Simulation summary

crystal, symmetry, functional, V/N [Å^3/atom]
monoclinic Ta₆Nb₃Pt, P2₁/m, r²SCAN, 17.7